Simulation summary

lutetium digermanate in P41212, no. 92, holes by r²SCAN+SOC (remark: The holes are so heavy that they may hop rather than move in bands, which the calculation assumes) => thermoelectric power at 600 K and a carrier density of 1e+18 cm⁻³ 840 μV K⁻¹, thermoelectric power at 600 K and a carrier density of 1e+19 cm⁻³ 642 μV K⁻¹, thermoelectric power at 600 K and a carrier density of 1e+20 cm⁻³ 443 μV K⁻¹, thermoelectric power at 600 K and a carrier density of 1e+21 cm⁻³ 247 μV K⁻¹
O4RhSb in I41md, no. 109, holes by HSE06+SOC => thermoelectric power at 600 K and a carrier density of 1e+18 cm⁻³ 812 μV K⁻¹, thermoelectric power at 600 K and a carrier density of 1e+19 cm⁻³ 614 μV K⁻¹, thermoelectric power at 600 K and a carrier density of 1e+20 cm⁻³ 416 μV K⁻¹, thermoelectric power at 600 K and a carrier density of 1e+21 cm⁻³ 218 μV K⁻¹
InSbTe3 in R3m, no. 160, electrons by HSE06+SOC => thermoelectric power at 600 K and a carrier density of 1e+18 cm⁻³ -105 μV K⁻¹, thermoelectric power at 600 K and a carrier density of 1e+19 cm⁻³ -188 μV K⁻¹, thermoelectric power at 600 K and a carrier density of 1e+20 cm⁻³ -204 μV K⁻¹, thermoelectric power at 600 K and a carrier density of 1e+21 cm⁻³ -77 μV K⁻¹
Ba2CaB6O12 in R-3c, electrons by HSE06+SOC => thermoelectric power at 600 K and a carrier density of 1e+18 cm⁻³ -510 μV K⁻¹, thermoelectric power at 600 K and a carrier density of 1e+19 cm⁻³ -314 μV K⁻¹, thermoelectric power at 600 K and a carrier density of 1e+20 cm⁻³ -137 μV K⁻¹
AlGeP in P3m1, holes by HSE06+SOC => thermoelectric power at 600 K and a carrier density of 1e+18 cm⁻³ 504 μV K⁻¹, thermoelectric power at 600 K and a carrier density of 1e+19 cm⁻³ 310 μV K⁻¹, thermoelectric power at 600 K and a carrier density of 1e+20 cm⁻³ 146 μV K⁻¹, thermoelectric power at 600 K and a carrier density of 1e+21 cm⁻³ 41 μV K⁻¹
F17La5Sr in P1, no. 1, electrons by r²SCAN+SOC (remark: The electrons are so heavy that they may hop rather than move in bands, which the calculation assumes) => thermoelectric power at 600 K and a carrier density of 1e+18 cm⁻³ -879 μV K⁻¹, thermoelectric power at 600 K and a carrier density of 1e+19 cm⁻³ -681 μV K⁻¹, thermoelectric power at 600 K and a carrier density of 1e+20 cm⁻³ -482 μV K⁻¹, thermoelectric power at 600 K and a carrier density of 1e+21 cm⁻³ -283 μV K⁻¹
AuP in Imma, holes by HSE06+SOC => thermoelectric power at 600 K and a carrier density of 1e+18 cm⁻³ 724 μV K⁻¹, thermoelectric power at 600 K and a carrier density of 1e+19 cm⁻³ 525 μV K⁻¹, thermoelectric power at 600 K and a carrier density of 1e+20 cm⁻³ 327 μV K⁻¹, thermoelectric power at 600 K and a carrier density of 1e+21 cm⁻³ 135 μV K⁻¹
BFN2Sr2 in Pnma, no. 62, holes by HSE06+SOC => thermoelectric power at 600 K and a carrier density of 1e+18 cm⁻³ 623 μV K⁻¹, thermoelectric power at 600 K and a carrier density of 1e+19 cm⁻³ 425 μV K⁻¹, thermoelectric power at 600 K and a carrier density of 1e+20 cm⁻³ 232 μV K⁻¹, thermoelectric power at 600 K and a carrier density of 1e+21 cm⁻³ 71 μV K⁻¹
Ag5BiSe4 in Immm, no. 71, electrons by r²SCAN+SOC (remark: The undoped crystal's own electrons and holes change the coefficient by 10 μV/K or more up to 10¹⁹ per cm³ at 300 K, up to 10²⁰ at 600 K and up to 10²⁰ at 900 K, and the second set's often at heavier doping and lower temperature too. Those values hang on the gap, and on giving electrons and holes the same relaxation time. r2SCAN usually makes a gap too narrow. HSE06 gives these bands a gap of 0.43 eV) => thermoelectric power at 600 K and a carrier density of 1e+18 cm⁻³ -9 μV K⁻¹, thermoelectric power at 600 K and a carrier density of 1e+19 cm⁻³ -35 μV K⁻¹, thermoelectric power at 600 K and a carrier density of 1e+20 cm⁻³ -136 μV K⁻¹, thermoelectric power at 600 K and a carrier density of 1e+21 cm⁻³ -70 μV K⁻¹
Ba3In2(PO4)4 in P21/c, holes by HSE06+SOC (remark: The holes are so heavy that they may hop rather than move in bands, which the calculation assumes) => thermoelectric power at 600 K and a carrier density of 1e+18 cm⁻³ 781 μV K⁻¹, thermoelectric power at 600 K and a carrier density of 1e+19 cm⁻³ 582 μV K⁻¹, thermoelectric power at 600 K and a carrier density of 1e+20 cm⁻³ 384 μV K⁻¹, thermoelectric power at 600 K and a carrier density of 1e+21 cm⁻³ 186 μV K⁻¹
Zn3N2 in Ia-3, electrons by r²SCAN+SOC (remark: The undoped crystal's own electrons and holes change the coefficient by 10 μV/K or more up to 10¹⁸ per cm³ at 600 K and up to 10¹⁹ at 900 K, and the second set's often at heavier doping and lower temperature too. Those values hang on the gap, and on giving electrons and holes the same relaxation time. r2SCAN usually makes a gap too narrow. HSE06 gives these bands a gap of 0.93 eV) => thermoelectric power at 600 K and a carrier density of 1e+18 cm⁻³ -96 μV K⁻¹, thermoelectric power at 600 K and a carrier density of 1e+19 cm⁻³ -85 μV K⁻¹
CuKS in Pnma, no. 62, holes by HSE06+SOC => thermoelectric power at 600 K and a carrier density of 1e+18 cm⁻³ 732 μV K⁻¹, thermoelectric power at 600 K and a carrier density of 1e+19 cm⁻³ 533 μV K⁻¹, thermoelectric power at 600 K and a carrier density of 1e+20 cm⁻³ 334 μV K⁻¹, thermoelectric power at 600 K and a carrier density of 1e+21 cm⁻³ 126 μV K⁻¹
BaO3Sr2 in P-3m1, no. 164, holes by r²SCAN+SOC => thermoelectric power at 600 K and a carrier density of 1e+18 cm⁻³ 867 μV K⁻¹, thermoelectric power at 600 K and a carrier density of 1e+19 cm⁻³ 669 μV K⁻¹, thermoelectric power at 600 K and a carrier density of 1e+20 cm⁻³ 471 μV K⁻¹, thermoelectric power at 600 K and a carrier density of 1e+21 cm⁻³ 278 μV K⁻¹
BaCu2P4 in Fddd, no. 70, holes by HSE06+SOC => thermoelectric power at 600 K and a carrier density of 1e+18 cm⁻³ -2 μV K⁻¹, thermoelectric power at 600 K and a carrier density of 1e+19 cm⁻³ 1 μV K⁻¹, thermoelectric power at 600 K and a carrier density of 1e+20 cm⁻³ 25 μV K⁻¹, thermoelectric power at 600 K and a carrier density of 1e+21 cm⁻³ 56 μV K⁻¹
lanthanum tritelluride in Cmcm, no. 63, holes by r²SCAN+SOC (remark: The undoped crystal's own electrons and holes change the coefficient by 10 μV/K or more up to 10²¹ per cm³ at 300 K, up to 10²¹ at 600 K and up to 10²¹ at 900 K, and the second set's often at heavier doping and lower temperature too. Those values, of which some even have their sign reversed, hang on the overlap, and on giving electrons and holes the same relaxation time. r2SCAN can close a real gap. HSE06 gives these bands no gap) => thermoelectric power at 600 K and a carrier density of 1e+18 cm⁻³ -4 μV K⁻¹
potassium bromoplatinite in P4/mmm, no. 123, electrons by r²SCAN+SOC => thermoelectric power at 600 K and a carrier density of 1e+18 cm⁻³ -604 μV K⁻¹, thermoelectric power at 600 K and a carrier density of 1e+19 cm⁻³ -407 μV K⁻¹, thermoelectric power at 600 K and a carrier density of 1e+20 cm⁻³ -218 μV K⁻¹, thermoelectric power at 600 K and a carrier density of 1e+21 cm⁻³ -68 μV K⁻¹
Ag2HgS3SeSn in Cm, no. 8, holes by HSE06+SOC => thermoelectric power at 600 K and a carrier density of 1e+18 cm⁻³ 634 μV K⁻¹, thermoelectric power at 600 K and a carrier density of 1e+19 cm⁻³ 438 μV K⁻¹, thermoelectric power at 600 K and a carrier density of 1e+20 cm⁻³ 257 μV K⁻¹, thermoelectric power at 600 K and a carrier density of 1e+21 cm⁻³ 128 μV K⁻¹
CaMg3O4 in Cmmm, no. 65, holes by HSE06+SOC => thermoelectric power at 600 K and a carrier density of 1e+18 cm⁻³ 734 μV K⁻¹, thermoelectric power at 600 K and a carrier density of 1e+19 cm⁻³ 537 μV K⁻¹, thermoelectric power at 600 K and a carrier density of 1e+20 cm⁻³ 344 μV K⁻¹, thermoelectric power at 600 K and a carrier density of 1e+21 cm⁻³ 178 μV K⁻¹
InO6Sr2Ta in I4/m, no. 87, holes by r²SCAN+SOC => thermoelectric power at 600 K and a carrier density of 1e+18 cm⁻³ 852 μV K⁻¹, thermoelectric power at 600 K and a carrier density of 1e+19 cm⁻³ 654 μV K⁻¹, thermoelectric power at 600 K and a carrier density of 1e+20 cm⁻³ 456 μV K⁻¹, thermoelectric power at 600 K and a carrier density of 1e+21 cm⁻³ 260 μV K⁻¹
HgMgP4Si2 in I-4, no. 82, electrons by r²SCAN+SOC => thermoelectric power at 600 K and a carrier density of 1e+18 cm⁻³ -542 μV K⁻¹, thermoelectric power at 600 K and a carrier density of 1e+19 cm⁻³ -350 μV K⁻¹, thermoelectric power at 600 K and a carrier density of 1e+20 cm⁻³ -196 μV K⁻¹, thermoelectric power at 600 K and a carrier density of 1e+21 cm⁻³ -85 μV K⁻¹
magnesium chromate(VI) in C2/m, no. 12, holes by r²SCAN+SOC (remark: The holes are so heavy that they may hop rather than move in bands, which the calculation assumes) => thermoelectric power at 600 K and a carrier density of 1e+18 cm⁻³ 804 μV K⁻¹, thermoelectric power at 600 K and a carrier density of 1e+19 cm⁻³ 606 μV K⁻¹, thermoelectric power at 600 K and a carrier density of 1e+20 cm⁻³ 407 μV K⁻¹, thermoelectric power at 600 K and a carrier density of 1e+21 cm⁻³ 207 μV K⁻¹
CdSb-type zinc monoarsenide, electrons by HSE06+SOC => thermoelectric power at 600 K and a carrier density of 1e+18 cm⁻³ -555 μV K⁻¹, thermoelectric power at 600 K and a carrier density of 1e+19 cm⁻³ -358 μV K⁻¹, thermoelectric power at 600 K and a carrier density of 1e+20 cm⁻³ -176 μV K⁻¹, thermoelectric power at 600 K and a carrier density of 1e+21 cm⁻³ -61 μV K⁻¹
CdGa4Sb4Se in R3m, no. 160, holes by HSE06+SOC => thermoelectric power at 600 K and a carrier density of 1e+18 cm⁻³ 408 μV K⁻¹, thermoelectric power at 600 K and a carrier density of 1e+19 cm⁻³ 220 μV K⁻¹, thermoelectric power at 600 K and a carrier density of 1e+20 cm⁻³ 95 μV K⁻¹
FeSi-type AlPd, electrons by r²SCAN+SOC (remark: The undoped crystal's own electrons and holes change the coefficient by 10 μV/K or more up to 10²¹ per cm³ at 300 K, up to 10²¹ at 600 K and up to 10²¹ at 900 K, and the second set's often at heavier doping and lower temperature too. Those values, of which some even have their sign reversed, hang on the overlap, and on giving electrons and holes the same relaxation time. HSE06 gives these bands no gap) => thermoelectric power at 600 K and a carrier density of 1e+18 cm⁻³ 25 μV K⁻¹, thermoelectric power at 600 K and a carrier density of 1e+19 cm⁻³ 25 μV K⁻¹, thermoelectric power at 600 K and a carrier density of 1e+20 cm⁻³ 25 μV K⁻¹, thermoelectric power at 600 K and a carrier density of 1e+21 cm⁻³ 22 μV K⁻¹
stannite CuGaSe4Zn2, electrons by r²SCAN+SOC => thermoelectric power at 600 K and a carrier density of 1e+18 cm⁻³ -306 μV K⁻¹, thermoelectric power at 600 K and a carrier density of 1e+19 cm⁻³ -134 μV K⁻¹, thermoelectric power at 600 K and a carrier density of 1e+20 cm⁻³ -44 μV K⁻¹
CaO2Zn in P3121, no. 152, holes by r²SCAN+SOC (remark: The holes are so heavy that they may hop rather than move in bands, which the calculation assumes) => thermoelectric power at 600 K and a carrier density of 1e+18 cm⁻³ 855 μV K⁻¹, thermoelectric power at 600 K and a carrier density of 1e+19 cm⁻³ 656 μV K⁻¹, thermoelectric power at 600 K and a carrier density of 1e+20 cm⁻³ 458 μV K⁻¹, thermoelectric power at 600 K and a carrier density of 1e+21 cm⁻³ 261 μV K⁻¹
B9Ba3O18Y in P63/m, no. 176, electrons by r²SCAN+SOC => thermoelectric power at 600 K and a carrier density of 1e+18 cm⁻³ -499 μV K⁻¹, thermoelectric power at 600 K and a carrier density of 1e+19 cm⁻³ -303 μV K⁻¹, thermoelectric power at 600 K and a carrier density of 1e+20 cm⁻³ -123 μV K⁻¹, thermoelectric power at 600 K and a carrier density of 1e+21 cm⁻³ -13 μV K⁻¹
OS2Y2 in P21/c, no. 14, holes by r²SCAN+SOC => thermoelectric power at 600 K and a carrier density of 1e+18 cm⁻³ 664 μV K⁻¹, thermoelectric power at 600 K and a carrier density of 1e+19 cm⁻³ 467 μV K⁻¹, thermoelectric power at 600 K and a carrier density of 1e+20 cm⁻³ 276 μV K⁻¹, thermoelectric power at 600 K and a carrier density of 1e+21 cm⁻³ 120 μV K⁻¹
BaGa2GeSe6 in P1, holes by r²SCAN+SOC => thermoelectric power at 600 K and a carrier density of 1e+18 cm⁻³ 704 μV K⁻¹, thermoelectric power at 600 K and a carrier density of 1e+19 cm⁻³ 506 μV K⁻¹, thermoelectric power at 600 K and a carrier density of 1e+20 cm⁻³ 314 μV K⁻¹, thermoelectric power at 600 K and a carrier density of 1e+21 cm⁻³ 143 μV K⁻¹
tetragonal sodium aluminium hydride, electrons by HSE06+SOC => thermoelectric power at 600 K and a carrier density of 1e+18 cm⁻³ -656 μV K⁻¹, thermoelectric power at 600 K and a carrier density of 1e+19 cm⁻³ -460 μV K⁻¹, thermoelectric power at 600 K and a carrier density of 1e+20 cm⁻³ -279 μV K⁻¹, thermoelectric power at 600 K and a carrier density of 1e+21 cm⁻³ -137 μV K⁻¹
santite (KB5O6(OH)4·2H2O), holes by HSE06+SOC (remark: The holes are so heavy that they may hop rather than move in bands, which the calculation assumes) => thermoelectric power at 600 K and a carrier density of 1e+18 cm⁻³ 758 μV K⁻¹, thermoelectric power at 600 K and a carrier density of 1e+19 cm⁻³ 560 μV K⁻¹, thermoelectric power at 600 K and a carrier density of 1e+20 cm⁻³ 361 μV K⁻¹, thermoelectric power at 600 K and a carrier density of 1e+21 cm⁻³ 159 μV K⁻¹
Ba2SrTi2O7 in I4/mmm, electrons by HSE06+SOC => thermoelectric power at 600 K and a carrier density of 1e+18 cm⁻³ -594 μV K⁻¹, thermoelectric power at 600 K and a carrier density of 1e+19 cm⁻³ -397 μV K⁻¹, thermoelectric power at 600 K and a carrier density of 1e+20 cm⁻³ -206 μV K⁻¹, thermoelectric power at 600 K and a carrier density of 1e+21 cm⁻³ -51 μV K⁻¹